r²SCAN+rVV10 predicts that Re$_2$Pb$_5$O$_{12}$ (space group P$\bar{1}$, No. 2) has a unit cell volume (Z = 2) of 678.3 Å³ and a volume per atom of 17.85 Å³.
DFT (PBEsol) gives BiSeO (space group I4/mmm) a unit cell volume (12 atoms) of 242.9 Å³.
r2SCAN meta-GGA predicts that NiCoAs (space group Amm2, No. 38) has a unit cell volume of 219.6 Å³ and a number of atoms in the cell of 18.
HISS gives ZnPd$_6$Ta (space group P4/mmm, No. 123) a unit cell volume of 118.8 Å³ and a number of atoms in the cell of 8.
DFT (PBE) predicts that Bi$_4$Fe$_{10}$As (space group R$\bar{3}$m, No. 166) has a unit cell volume (hexagonal axes, Z = 3) of 814.5 Å³.
PET-OMAD-S (machine-learned potential) gives Al$_2$Mo$_3$Nb$_3$ (space group R32, No. 155) a unit cell volume (hexagonal axes) of 381.3 Å³ and a number of formula units Z of 3.
rVV10 gives ScBiAs2Se4Te2 (space group Cm) a unit cell volume (20 atoms) of 559.4 Å³.
GFN1-xTB (tight binding) predicts that GaAl4NAs4 (space group Imm2) has a unit cell volume of 393.0 Å³, a number of atoms in the cell of 20 and a volume per atom of 19.65 Å³.
HSE06 hybrid DFT predicts that BiTeO$_3$I (space group Pmn2$_1$, No. 31) has a unit cell volume of 324.7 Å³ and a number of formula units Z of 2.
optB88-vdW gives HfTaS2Se2 (space group Pm) a unit cell volume (6 atoms) of 133.0 Å³.
GFN1-xTB (tight binding) gives gallium phosphide a unit cell volume (8 atoms) of 180.2 Å³.
r2SCAN meta-GGA gives Al$_6$CoWNb (space group P2, No. 3) a unit cell volume (Z = 1) of 134.1 Å³ and a volume per atom of 14.90 Å³.
DFT (PBEsol) predicts that lanthanum scandate (space group P3m1, No. 156) (remark: doubtful) has a unit cell volume of 67.77 Å³, a number of atoms in the cell of 5 and a volume per atom of 13.55 Å³.
r2SCAN meta-GGA predicts that Ga$_3$Pt$_2$ (space group C2/m, No. 12) has a unit cell volume of 163.6 Å³, a number of atoms in the cell of 10 and a volume per atom of 16.36 Å³.
DFT (PBEsol) gives ZrTi$_2$GeO$_8$ (space group I$\bar{4}$2m, No. 121) a unit cell volume of 240.4 Å³ and a number of atoms in the cell of 24.
SevenNet-l3i5 (machine-learned potential) gives tungsten phosphide (space group P$\bar{6}$m2, No. 187) a unit cell volume (2 atoms) of 28.93 Å³.